| formula | space group | method | plasma energy ħω_p calculated with r2SCAN, including any SOC shift [eV] |
|---|---|---|---|
| In5Te6 | C2/m, #12 | the bands' velocities (r2SCAN, with PBEsol's spin-orbit correction) | 3.85 |